Calculated properties

ScHfRuAl in P4mm by r²SCAN => quadrupole coupling size (Hf) 434 MHz, highest NQR line (Hf) 93.1 MHz, field gradient Vzz (Ru) 0.76 ×10²¹ V/m², field gradient's asymmetry (Ru) 0.00, quadrupole coupling size (Ru) 8.45 MHz, highest NQR line (Ru) 2.54 MHz
Th<sub>2</sub>ScRb<sub>3</sub>Te<sub>6</sub> in No. 12 by r²SCAN+rVV10 => quadrupole coupling size (Th) 108 MHz, highest NQR line (Th) 32.2 MHz
Al<sub>2</sub>Ni<sub>9</sub>Sc in No. 123 by r²SCAN => quadrupole coupling size (Al) 0.387 MHz, highest NQR line (Al) 0.116 MHz
KHf<sub>2</sub>As<sub>3</sub>O<sub>12</sub> in No. 167 by r²SCAN => quadrupole coupling size (Hf) 246 MHz, highest NQR line (Hf) 52.8 MHz, field gradient Vzz (As) 0.62 ×10²¹ V/m², field gradient's asymmetry (As) 0.86, quadrupole coupling size (As) 4.69 MHz, highest NQR line (As) 2.62 MHz
Zn<sub>9</sub>Cu<sub>2</sub>Sc in No. 141 by r²SCAN => quadrupole coupling size (Cu) 9.95 MHz, highest NQR line (Cu) 5.20 MHz
CsHSeO4 in P21/c by r²SCAN => quadrupole coupling size (H) 0.166 MHz, highest NQR line (H) 0.131 MHz, field gradient Vzz (Se) 10.7 ×10²¹ V/m², field gradient's asymmetry (Se) 0.33
Al<sub>3</sub>PdRhNiHf<sub>3</sub> in No. 174 by r²SCAN => quadrupole coupling size (Pd) 240 MHz, highest NQR line (Pd) 71.9 MHz, field gradient Vzz (Al) 1.01 ×10²¹ V/m², field gradient's asymmetry (Al) 0.66, quadrupole coupling size (Al) 3.56 MHz, highest NQR line (Al) 0.998 MHz
AmK<sub>6</sub>O<sub>6</sub> in No. 148 by r²SCAN => quadrupole coupling size (O) 3.60 MHz, highest NQR line (O) 1.06 MHz
Ir<sub>2</sub>V<sub>2</sub>La in No. 139 by r²SCAN => quadrupole coupling size (V) 1.93 MHz, highest NQR line (V) 0.414 MHz
SbSI in No. 62 by r²SCAN+rVV10 => quadrupole coupling size (S) 9.62 MHz, highest NQR line (S) 5.38 MHz, field gradient Vzz (I) -28.3 ×10²¹ V/m², field gradient's asymmetry (I) 0.77, quadrupole coupling size (I) 471 MHz, highest NQR line (I) 130 MHz
Al<sub>4</sub>Ag<sub>8</sub>Sr in No. 139 by r²SCAN => quadrupole coupling size (Al) 2.28 MHz, highest NQR line (Al) 0.632 MHz
VNaRb<sub>2</sub>Se<sub>4</sub> in No. 70 by r²SCAN+rVV10 => quadrupole coupling size (Na) 2.85 MHz, highest NQR line (Na) 1.43 MHz, field gradient Vzz (V) 1.02 ×10²¹ V/m², field gradient's asymmetry (V) 0.89, quadrupole coupling size (V) 1.29 MHz, highest NQR line (V) 0.252 MHz